Calculated properties

CaMgSbI, nanosheet, two layers, parallel, I over Sb; rVV10; computed smallest direct gap: 1.954 eV
Hf2Si2N2O5 glass, point defect Ag(Si), mean over sites; hybrid DFT (HSE06) (remark: this method missed its lab check in oxides; a learned potential made the glass; only 2 of 6 sites gave a value); vertical level above valence band (charge -1 to 0): 0.31 eV; vertical level below conduction band (charge -1 to 0): 4.14 eV
RbAgPdF5 [Imma]; hybrid DFT (HSE06); sizes of the largest moments within atomic spheres (Ag): 0.49 μB; sizes of the largest moments within atomic spheres (Pd): 0.19 μB; sizes of the largest moments within atomic spheres (F): 0.17 μB
P-4m2 AlInP2(100) [zincblende (110)] on Pmc21 ScAlN2(110) [wurtzite (10-10)]; r2SCAN+rVV10; work of separation: 1.40 J/m²; shortest distance across: 1.76 Å; interface dipole: 2.22 eV